Formula, Symmetry, Theory, Shear modulus [GPa], E [GPa], Poisson ratio (ν), Crystallographic density D_x [g/cm3], Bulk modulus of elasticity [GPa], Elastic anisotropy (universal index)
Ca3Pd3Al8, C2/m, r²SCAN, 47.2, 119, 0.26, 4.14, 83.9, 0.49